Calculated properties

compound, space group, method, result
LiScF₄, No. 166, SevenNet-0 (machine-learned potential), "conventional cell volume (hexagonal axes, 18 atoms) 206.3 Å³"
GaIn₁₂Ag₅Zr₃₀, No. 97, DFT (r2SCAN), conventional cell volume 2123 Å³; number of formula units Z 2
SnSrO₃, No. 74, MACE-MPA-0+D3(BJ) (machine-learned potential), conventional cell volume (Z = 4) 269.5 Å³
CeP2Se6, P42/m, r²SCAN+rVV10, conventional cell volume 507.6 Å³; number of atoms in the cell 18; volume per atom 28.20 Å³
Sr2FeIr, R3m, r²SCAN+rVV10, conventional cell volume (hexagonal axes) 374.8 Å³; number of atoms in the cell 12
SnCu₂Tl₂Se₄, No. 132, r²SCAN+rVV10, conventional cell volume (18 atoms) 444.4 Å³
ordered Ti₃Al₀.₅In₀.₅O, No. 38, DFT (r2SCAN), conventional cell volume 286.5 Å³; number of atoms in the cell 20
Ta3Mg, Pm-3n, PET-OMAD-S (machine-learned potential), conventional cell volume (Z = 2) 142.1 Å³
GaCu₂Y₃Mg₃, No. 189, PET-OMat-S (machine-learned potential), conventional cell volume 198.4 Å³; number of formula units Z 1
TiTaMo, Imma, PET-OMat-S (machine-learned potential), conventional cell volume (Z = 4) 203.9 Å³; volume per atom 16.99 Å³
Ni₅SrP₂, No. 71, DFT (r2SCAN), conventional cell volume 216.8 Å³; number of formula units Z 2
W₇Ta, No. 139, DFT (PBEsol), conventional cell volume (Z = 2) 254.1 Å³; volume per atom 15.88 Å³
InSbO₃, No. 160, PBE0, "conventional cell volume (hexagonal axes, 15 atoms) 237.5 Å³; volume per atom 15.83 Å³"
VMgSiO₄, No. 74, r²SCAN+U, conventional cell volume 814.0 Å³; number of formula units Z 12
ordered InSb₀.₂₅As₀.₇₅, No. 215, PET-OMat-S (machine-learned potential), conventional cell volume 250.8 Å³; number of atoms in the cell 8
phenanthrene (C₁₄H₁₀), -, HSE06+D3, conventional cell volume 466.4 Å³; number of atoms in the cell 48; volume per atom 9.716 Å³
In₃Ag₂Au, No. 38, DFT-LDA, conventional cell volume (12 atoms) 232.2 Å³
cubic GaSb, -, revPBE+D3(BJ), conventional cell volume (8 atoms) 226.8 Å³; volume per atom 28.35 Å³
FeBi₂O₅, No. 88, r²SCAN+U+rVV10, conventional cell volume 1743 Å³; number of formula units Z 16
AgLu₁₇Sr₆O₃₂, No. 6, PBE0, conventional cell volume (Z = 1) 772.2 Å³; volume per atom 13.79 Å³
Zn₂Ti₃Zr₃Si, No. 189, WC, conventional cell volume 158.6 Å³; number of atoms in the cell 9; volume per atom 17.62 Å³
AlInTaHf, No. 99, MS2, conventional cell volume (Z = 1) 74.10 Å³
HfBeSe₃, No. 36, rev-vdW-DF2, conventional cell volume (20 atoms) 454.6 Å³
Se₂S, No. 5, DFT (r2SCAN), conventional cell volume (6 atoms) 171.7 Å³